DFT results

| Formula | Space group | Functional | Average high-frequency dielectric constant ε$_∞$ |
|---|---|---|---|
| Ag$_2$HgSiTe$_2$Se$_2$ | C2 | r²SCAN+rVV10 and r²SCAN | 9.89 |
| Hg$_2$ZnS$_3$ | P3m1 | r2SCAN | 8.47 |
| In$_3$Ta$_3$O$_6$(BO$_3$)$_2$ | P$\bar{6}$2m | r2SCAN | 5.37 |
| Ca$_3$ZnO$_4$ | P4/mmm | r2SCAN | 3.91 |